r2SCAN+rVV10 with HSE06 band edges gives GaO2H(100)/Sr4P2O(101) a valence offset (film less substrate) of -4.72 eV and a conduction offset (film less substrate) of -1.10 eV.